First-principles data

1. CrTiN (space group P4/nmm), double counting: following, bands: pbesol, kelvin: 600: PBEsol+DMFT at 600 K magnetic-ion contribution to the states at the poorer edge of the DMFT gap (0 if there is no gap or a wide band sets it) 0.00 %
2. GaCr₃S₆ (space group P3m1): PBEsol+DMFT at 600 K with a fixed double counting magnetic-ion contribution to the states at the poorer edge of the DMFT gap (0 if there is no gap or a wide band sets it) 54 %